Formula, Symmetry, Method, Result
Hg3AgF7, C2/m, DFT (r2SCAN), cell volume (22 atoms) 344.1 Å³
Al2NiAc, Cmcm, DFT (r2SCAN), unit cell volume (Z = 4) 339.5 Å³; volume per atom 21.22 Å³
Pt2AuCu5, I4/mmm, HSE12, unit cell volume (16 atoms) 217.0 Å³
Hf4S7Se, P3m1, MACE-MPA-0+D3(BJ) (machine-learned potential), unit cell volume 262.4 Å³; number of formula units Z 1; volume per atom 21.87 Å³